Simulation summary

a learned potential, quasi-harmonic to first order, at constant pressure, without any electrons' part, on a structure that the potential relaxed and DFT didn't run on copper(I) oxide (Cu2O) (C2/m) finished: heat capacity at constant pressure at 300 K by a learned potential = 62.4 J/(mol K) [experiment: Cu2O (cuprite, Pn-3m): heat capacity = 63.64 J/(mol K) (298 K)]
r2SCAN run on ordered Hf0.5Zr0.5Ni3 (P6_3/mmc) finished: energy above hull = 5 meV/atom, cohesive energy = 5.46 eV/atom, states at Fermi level = 0.16 per eV per atom, unenhanced Sommerfeld coefficient = 1.56 mJ/(mol K²), density = 10.17 g/cm³, formation energy with spin-orbit coupling = -0.469 eV/atom
r2SCAN run on CuAg12Au3 (P4/mmm) finished: energy above hull = 26 meV/atom, cohesive energy = 3.06 eV/atom, states at Fermi level = 0.26 per eV per atom, unenhanced Sommerfeld coefficient = 9.8 mJ/(mol K²), density = 11.92 g/cm³, formation energy with spin-orbit coupling = -0.019 eV/atom
PBEsol+DMFT run on iron digermanide (FeGe2) (P4_2/mnm) finished: electronic heat capacity coefficient γ = 0.537 mJ/(mol K²)
r2SCAN run on Ag6Zn7 (R-3m) finished: energy above hull = 0.0 meV/atom, cohesive energy = 2.17 eV/atom, states at Fermi level = 0.22 per eV per atom, unenhanced Sommerfeld coefficient = 6.8 mJ/(mol K²), density = 9.16 g/cm³
r2SCAN+U run on BaSrNiWO6 (F-43m) finished: vibrational entropy (50 K) = 21 J/(mol K), vibrational entropy (100 K) = 71 J/(mol K), vibrational entropy (200 K) = 164 J/(mol K), vibrational entropy (298 K) = 237 J/(mol K), vibrational entropy (600 K) = 391 J/(mol K), vibrational entropy (1000 K) = 513 J/(mol K)
r2SCAN run on Nb3V2Si3 (P63/mcm) finished: energy above hull = 20 meV/atom, cohesive energy = 6.01 eV/atom, states at Fermi level = 0.69 per eV per atom, unenhanced Sommerfeld coefficient = 12.96 mJ/(mol K²), density = 6.56 g/cm³
r2SCAN+rVV10 run on Ba2Bi3 (Pnna) finished: energy above hull = 16 meV/atom, cohesive energy = 3.36 eV/atom, states at Fermi level = 0.29 per eV per atom, unenhanced Sommerfeld coefficient = 3.45 mJ/(mol K²), density = 7.65 g/cm³, formation energy with spin-orbit coupling = -0.950 eV/atom
r2SCAN run on La4Pd2Ag5 (P2/m) finished: energy above hull = 62 meV/atom, cohesive energy = 3.91 eV/atom, states at Fermi level = 0.67 per eV per atom, unenhanced Sommerfeld coefficient = 17.4 mJ/(mol K²), density = 7.91 g/cm³
PBEsol+DMFT run on TaRh (P2_1/m) finished: electronic heat capacity coefficient γ = 3.120 mJ/(mol K²)
PBEsol+DMFT run on Zr2PtCo3Si4 (P-4m2) finished: electronic heat capacity coefficient γ = 13.92 mJ/(mol K²)
PBEsol+DMFT run on CoPdNi (Imm2), -1.6% biaxial strain in the (001) plane finished: electronic heat capacity coefficient γ = 89.25 mJ/(mol K²)